tetragonal ZrO2 (I4/m) | DFT-PBEsol | unit cell volume (Z = 8): 341.0 Å³